According to PBEsol, Li4Ga4S4Te3Se (space group P1, #1) has a volume of the conventional unit cell of 374.4 Å³ and a number of formula units Z of 1.
At the PBEsol level, CmSe2 (space group P4/nmm) shows a volume of the conventional unit cell of 136.2 Å³, a number of atoms in the cell of 6 and a volume per atom of 22.70 Å³.
According to r²SCAN+rVV10, CaAgSb (space group P63/mmc, #194) has a volume of the conventional unit cell of 151.5 Å³ and a number of formula units Z of 2.
According to PBEsol, Sc3SnB (space group Pm-3m, #221) has a volume of the conventional unit cell of 97.45 Å³, a number of atoms in the cell of 5 and a volume per atom of 19.49 Å³.
According to SevenNet-0 (machine-learned potential), TaCo6Ge6 (space group P6/mmm, #191) has a volume of the conventional unit cell of 169.8 Å³ and a number of atoms in the cell of 13.
At the MS1 level, Sr3PbO5 (space group P-43m, #215) shows a volume of the conventional unit cell (Z = 1) of 171.3 Å³.
According to r²SCAN, Y2Rh3Si2 (space group C2/m, #12) has a volume of the conventional unit cell (Z = 2) of 246.5 Å³.
According to PBEsol, RuAl2 (space group Cmcm, #63) has a volume of the conventional unit cell (Z = 4) of 164.6 Å³ and a volume per atom of 13.72 Å³.
According to r²SCAN, NbZr2O6 (space group P-3m1, #164) has a volume of the conventional unit cell (Z = 1) of 96.84 Å³.
According to HSE06, Cu2CdGeS2Te2 (space group Fmm2) has a volume of the conventional unit cell (Z = 4) of 776.4 Å³ and a volume per atom of 24.26 Å³.
According to rVV10, CSe2 (space group Pnma) has a volume of the conventional unit cell (12 atoms) of 337.3 Å³.
According to WC, LiGaO2 (space group I41/amd, #141) has a volume of the conventional unit cell (16 atoms) of 142.4 Å³.
At the r²SCANh level, Mn2As5P3 (space group P1, #1) shows a volume of the conventional unit cell of 165.1 Å³ and a number of formula units Z of 1.
At the PET-OMat-S (machine-learned potential) level, ordered Si0.5Sn0.5 (space group R-3m, #166) shows a volume of the conventional unit cell (hexagonal axes) of 662.1 Å³ and a number of atoms in the cell of 24.
At the HISS+SOC level, Ti4MoCo (space group Cmmm, #65) shows a volume of the conventional unit cell of 180.5 Å³, a number of atoms in the cell of 12 and a volume per atom of 15.04 Å³.
At the PBEsol level, NaErTe2 (space group R-3m, #166) shows a volume of the conventional unit cell (hexagonal axes) of 365.9 Å³, a number of atoms in the cell of 12 and a volume per atom of 30.49 Å³.
At the PET-OMAD-S (machine-learned potential) level, WO2 (space group I41/amd) shows a volume of the conventional unit cell (Z = 4) of 129.7 Å³.
At the PBEsol0 level, Mg2CdZn2Te5 (space group R3m, #160) shows a volume of the conventional unit cell (hexagonal axes, 30 atoms) of 931.6 Å³.
According to MACE-MPA-0 (machine-learned potential), Sr3Nb2SnO9 (space group P4/mmm, #123) has a volume of the conventional unit cell (15 atoms) of 206.3 Å³.
At the r²SCAN0 level, Sc2Ga3N5 (space group Imm2) shows a volume of the conventional unit cell (20 atoms) of 247.4 Å³.
According to PET-MAD-S 1.6 (machine-learned potential), Mg4HfN4 (space group P-43m) has a volume of the conventional unit cell of 116.5 Å³ and a number of atoms in the cell of 9.
According to PBE, BiAlN2 (space group P4/mmm, #123) has a volume of the conventional unit cell of 54.59 Å³, a number of formula units Z of 1 and a volume per atom of 13.65 Å³.
According to rigid-ion Morse (force field), rutile SnO2 (space group P42/mnm) has a volume of the conventional unit cell of 71.80 Å³ and a number of formula units Z of 2.
At the PBEsol level, Co3Ni5 (space group P2/m) shows a volume of the conventional unit cell of 83.12 Å³ and a number of atoms in the cell of 8.
At the r²SCAN level, BaTiO3 (space group I4/m) shows a volume of the conventional unit cell (Z = 8) of 610.6 Å³.
According to RPBE, ordered PdGe0.25Si0.75 (space group Pm, #6) has a volume of the conventional unit cell of 127.1 Å³, a number of atoms in the cell of 8 and a volume per atom of 15.88 Å³.
At the rev-vdW-DF2 level, ordered HgS0.5Se0.5 (space group P-4m2, #115) shows a volume of the conventional unit cell of 114.9 Å³ and a number of atoms in the cell of 4.
At the r²SCAN level, K3(S2O7)(HSO4) (space group P21/c, #14) shows a volume of the conventional unit cell (72 atoms) of 1045 Å³.
According to revTPSS, HfTiFe3As2 (space group R3m, #160) has a volume of the conventional unit cell (hexagonal axes, 21 atoms) of 280.6 Å³.
At the r²SCAN level, Ni7Pt2B8 (space group C2/m) shows a volume of the conventional unit cell of 595.7 Å³ and a number of atoms in the cell of 68.
According to HSE06, HfZnAl2 (space group P4/mmm, #123) has a volume of the conventional unit cell of 66.34 Å³ and a number of formula units Z of 1.
According to WC, α-NaS has a volume of the conventional unit cell (12 atoms) of 270.0 Å³ and a volume per atom of 22.50 Å³.